We ran r2SCAN on Cs<sub>3</sub>As<sub>5</sub>O<sub>9</sub> [P31m] and found that its energy above hull is 0.0 meV/atom, its cohesive energy is 4.01 eV/atom and its density is 3.95 g/cm³.
When HoY<sub>2</sub>Ag<sub>3</sub>S<sub>6</sub> [C2/m] is calculated with r2SCAN+rVV10 (remark: 4f levels left out), the energy above hull is 29 meV/atom and the density is 5.66 g/cm³.
When Tl2BaCaCl6 [P21/c] is calculated with r2SCAN+rVV10, the energy above hull is 58 meV/atom, the cohesive energy is 3.89 eV/atom, the density is 4.26 g/cm³ and the formation energy with spin-orbit coupling is -2.153 eV/atom.
When NH4Ti(C2O4)2·2H2O [P6422] is calculated with r2SCAN+U+rVV10, the energy above hull is 64 meV/atom and the density is 1.86 g/cm³.
When C<sub>13</sub>H<sub>7</sub>ClN<sub>2</sub>O<sub>2</sub> [P-1] is calculated with r2SCAN+rVV10, the energy above hull is 290 meV/atom, the cohesive energy is 5.46 eV/atom and the density is 1.65 g/cm³.
When Fr3NpCl6 [C2/m] is calculated with r2SCAN+rVV10, the energy above hull is 20 meV/atom, the density is 4.70 g/cm³ and the formation energy with spin-orbit coupling is -2.338 eV/atom.
When SrAlSi5O2N7 [P1] is calculated with r2SCAN, the energy above hull is 21 meV/atom, the cohesive energy is 5.99 eV/atom and the density is 3.27 g/cm³.
When NaBiH<sub>2</sub>F<sub>8</sub> [P-1] is calculated with r2SCAN+rVV10, the energy above hull is 38 meV/atom, the cohesive energy is 3.39 eV/atom, the density is 4.25 g/cm³ and the formation energy with spin-orbit coupling is -2.057 eV/atom.